First-principles data

When chalcopyrite CdGeP2 (I-42d) is calculated with r²SCAN + spin-orbit coupling, the undoped Seebeck coefficient (900 K) is -349 μV/K.
When CaNiCu11 (C2/m, monoclinic) is calculated with r²SCAN (remark: metallic, and in good metals electrons carry most of the heat), the bulk over shear modulus is 2.65, the longitudinal sound speed is 4.93 km/s, the transverse sound speed is 2.47 km/s, the mean sound speed is 2.77 km/s, the Debye temperature is 352 K and the minimum lattice thermal conductivity is 1.0 W/(m K).
When IrGe2 (Cmce, orthorhombic) is calculated with r²SCAN, the interband ε2 (0.5 eV) is 59, the interband ε2 (0.75 eV) is 23, the interband ε2 (1 eV) is 16, the interband ε2 (1.25 eV) is 16, the interband ε2 (1.5 eV) is 18 and the interband ε2 (2 eV) is 16.
We ran r²SCAN on FeNi3 (Pmmn) and found that its mean interband ε2 from 800 to 2500 nm is 30.